1. orthorhombic BVO (space group Ama2): DFT (r2SCAN) enthalpy of formation -1.96 eV per atom
2. HoCrO4 (space group I41/amd): r²SCAN+U bulk elastic modulus 146 GPa